Calculated properties

crystal  symmetry  theory  result
AuInO2  R-3m  PET-MAD-S 1.6 (machine-learned potential)  unit cell volume (hexagonal axes, 12 atoms) 177.3 Å³
Ca2Ag3AuAl4  P-4m2  DFT (r2SCAN)  volume of the conventional unit cell 205.7 Å³; number of formula units Z 1; volume per atom 20.57 Å³